{"compound": "Sn3CSi", "space_group": "R3m", "method": "DFT (PBEsol)", "volume [Å³/atom]": 23}
{"compound": "orthorhombic BaTeS3", "space_group": "Pna2_1", "method": "r²SCAN+rVV10", "mean Bader basin volume (Ba) [Å³]": 27.4, "mean Bader basin volume (Te) [Å³]": 21.5, "mean Bader basin volume (S) [Å³]": 31.2}
{"compound": "cubic ScRhIrIn", "space_group": "F-43m", "method": "r2SCAN meta-GGA", "interband ε2 (3 eV)": 13, "interband ε2 (5 eV)": 14}
{"compound": "tetragonal TiV2Ir9", "space_group": "P4/mmm", "method": "r2SCAN meta-GGA", "mean Bader basin volume (Ti) [Å³]": 8.3, "mean Bader basin volume (V) [Å³]": 8.4, "mean Bader basin volume (Ir) [Å³]": 15.8}
{"compound": "tetragonal MgHf6In", "space_group": "P4/mmm", "method": "r2SCAN meta-GGA", "plasma frequency [eV]": 2.57, "rms Fermi velocity [×10⁵ m/s]": 2.41, "resistivity times mean free path [×10⁻¹⁶ Ω m²]": 19.9, "lowest plasma frequency [eV]": 2.55, "highest plasma frequency [eV]": 2.62, "resistivity times mean free path along best axis [×10⁻¹⁶ Ω m²]": 19.8}
{"compound": "monoclinic RbAgMoO4", "space_group": "P2_1/m", "method": "r²SCAN + spin-orbit coupling", "valence spin splitting [meV]": 0.00, "valence spin splitting coefficient α [eV Å]": 0.00, "conduction spin splitting [meV]": 0.00, "conduction spin splitting coefficient α [eV Å]": 0.00}
{"compound": "rhombohedral perovskite caesium germanium chloride", "method": "DFT-LDA", "lattice constant a [Å]": 7.276, "lattice constant c [Å]": 8.924}
{"compound": "orthorhombic Sr3Cu2O5", "space_group": "Immm", "method": "PBEsol+U", "static dielectric constant": 15}
{"compound": "La3Ir3Si7", "space_group": "Amm2", "method": "r2SCAN meta-GGA", "electrons per atom (filled shells, Si 3p)": 2.7, "band centre from the Fermi level (filled shells, Si 3p) [eV]": -3.72}
{"compound": "Sr2CeThAs4", "space_group": "P2/m", "method": "r²SCAN+rVV10", "distance to the next valence band [eV]": 0.00}
{"compound": "AgZnPO4", "space_group": "P21/c", "system": "electrons", "method": "HSE06 + spin-orbit coupling", "highest power factor over relaxation time (300 K) [×10¹⁰ W/(m K² s)]": 2.9, "highest power factor over relaxation time (600 K) [×10¹⁰ W/(m K² s)]": 8.1, "highest power factor over relaxation time (900 K) [×10¹⁰ W/(m K² s)]": 15}
{"compound": "a-(Ta2O5)0.311(Nb2O5)0.246(ZrO2)0.361(Y2O3)0.082", "method": "r²SCAN+rVV10", "remark": "a learned potential made the glass", "harmonic heat capacity (100 K) [J/(g K)]": 0.159, "harmonic heat capacity (150 K) [J/(g K)]": 0.238, "harmonic heat capacity (200 K) [J/(g K)]": 0.298, "harmonic heat capacity (250 K) [J/(g K)]": 0.343, "harmonic heat capacity (300 K) [J/(g K)]": 0.377, "harmonic heat capacity (400 K) [J/(g K)]": 0.421}
{"compound": "monoclinic Ba2Ce(CO3)3F", "space_group": "P2_1/m", "method": "r²SCAN+U", "rms displacement at 298 K (Ba, a) [Å]": 0.086, "rms displacement at 298 K (Ba, b) [Å]": 0.092, "rms displacement at 298 K (Ba, c) [Å]": 0.090, "rms displacement at 298 K (Ce, a) [Å]": 0.079, "rms displacement at 298 K (Ce, b) [Å]": 0.074, "rms displacement at 298 K (Ce, c) [Å]": 0.080}
{"compound": "rhombohedral Zr3O", "space_group": "R32", "system": "600 K", "method": "r2SCAN meta-GGA", "cubic forces at classical thermal displacements percent of harmonic": 20, "four phonon percent of heat carrying phonons scattering": 6, "tunnelling percent of conductivity": 5}
{"compound": "monoclinic BaFe3Ga3", "space_group": "P2_1/m", "method": "DFT (PBEsol)", "formation energy [eV/atom]": -0.1}
{"compound": "monoclinic RaBe(PO4)F", "space_group": "Cc", "method": "r2SCAN meta-GGA", "field gradient Vzz (Ra) [×10²¹ V/m²]": 12.1, "field gradient's asymmetry (Ra)": 0.82, "field gradient Vzz (Be) [×10²¹ V/m²]": 0.071, "field gradient's asymmetry (Be)": 0.38, "quadrupole coupling size (Be) [MHz]": 0.091, "highest NQR line (Be) [MHz]": 0.047}
{"compound": "hexagonal Co3Pd", "space_group": "P6_3/mmc", "method": "r2SCAN meta-GGA", "electrons per atom (filled shells, Co 3d)": 7.7, "band centre from the Fermi level (filled shells, Co 3d) [eV]": -2.76, "electrons per atom (filled shells, Pd 4d)": 9.3, "band centre from the Fermi level (filled shells, Pd 4d) [eV]": -3.73}
{"compound": "MgO (magnesium monoxide)", "system": "Al_Mg-V_O complex", "method": "PBE0", "binding energy (positive if they attract) (Al_Mg(+1) + v_O(+2) → Al_Mg–v_O(+3)) [eV]": -0.76, "binding energy (positive if they attract) (Al_Mg(+1) + v_O(+1) → Al_Mg–v_O(+2)) [eV]": -0.46, "binding energy (positive if they attract) (Al_Mg(+1) + v_O(0) → Al_Mg–v_O(+1)) [eV]": 0.03}
{"compound": "cubic MgO (100)/cubic BaF2 (111) junction, fit 2", "method": "r²SCAN+rVV10", "work of separation [J/m²]": 0.457, "shortest distance across [Å]": 2.00, "interface dipole [eV]": 0.770}
{"compound": "rhombohedral Ra3Y4O9", "space_group": "R32", "method": "r²SCAN, static, by perturbation theory", "largest static d for like polarisations [pm/V]": 0.08, "powder-averaged static d [pm/V]": 0.0527}
{"compound": "BaAg2", "space_group": "P6/mmm", "method": "r2SCAN meta-GGA", "plasma energy (a) [eV]": 4.4, "plasma energy (c) [eV]": 3.3}
{"compound": "rhombohedral NiCu4Al2", "space_group": "R-3m", "system": "+1.6% [11-20] uniaxial strain", "method": "r2SCAN meta-GGA", "theoretical band gap [eV]": 0.0}
{"compound": "orthorhombic Ni2Al", "space_group": "Cmc2_1", "system": "at p = 10 GPa", "method": "r2SCAN meta-GGA", "lowest optical phonon at the zone centre (negative if imaginary) [cm⁻¹]": 81.83}
{"compound": "cubic Li2BiIO6", "space_group": "Fm-3m", "method": "DFT (PBEsol)", "lowest optical phonon at the zone centre (negative if imaginary) [cm⁻¹]": -216.2, "mean electronic relative permittivity": 5.391, "long-wavelength refractive index (mean over directions)": 2.322, "birefringence (extraordinary less ordinary index)": 0.000}
{"compound": "(001) monoclinic Ti2Fe3Pt4 surface", "space_group": "C2/m", "system": "23.0 Å slab", "method": "HISS", "theoretical band gap [eV]": 0.0}
{"compound": "orthorhombic NaAl5Ti2O12", "space_group": "Pbam", "method": "r2SCAN meta-GGA", "gap slope with pressure [meV/GPa]": 0.4, "theoretical gap slope with log volume [eV]": -0.07, "theoretical least direct gap slope with log volume [eV]": 0.03, "hydrostatic bulk modulus [GPa]": 169}
{"compound": "rhombohedral BaTa2O3(AsO4)2", "space_group": "R-3m", "system": "hole carriers", "method": "r²SCAN + spin-orbit coupling", "Seebeck coefficient at 600 K (doping 1e+18 per cm³) [μV/K]": 794, "Seebeck coefficient at 600 K (doping 1e+19 per cm³) [μV/K]": 595, "Seebeck coefficient at 600 K (doping 1e+20 per cm³) [μV/K]": 397, "Seebeck coefficient at 600 K (doping 1e+21 per cm³) [μV/K]": 198}
{"compound": "rhombohedral InTaF6", "space_group": "R-3m", "method": "r2SCAN meta-GGA", "volume [Å³/atom]": 17}
{"compound": "Li2ZnGa", "space_group": "F-43m", "method": "r2SCAN meta-GGA", "mean Bader charge (Li) [e]": 0.84, "mean Bader charge (Zn) [e]": -0.69, "mean Bader charge (Ga) [e]": -1.00}
{"compound": "monoclinic Cs2Cu3VF12", "space_group": "C2/m", "method": "r²SCAN+U", "site moments (V) [μB]": -0.81}
{"compound": "Ca2Pd3Sn2", "space_group": "R3m", "method": "SevenNet-0 (machine-learned potential)", "shear modulus (Hill average) [GPa]": 20.83, "Young's modulus (Hill average) [GPa]": 56.42, "elastic constant C11 [GPa]": 97.85, "elastic constant C12 [GPa]": 56.57, "elastic constant C13 [GPa]": 47.78, "elastic constant C33 [GPa]": 84.28}
{"compound": "monoclinic Cu2TiS3", "space_group": "C2/m", "method": "r2SCAN meta-GGA", "elastic constant (C46) [GPa]": 0.6}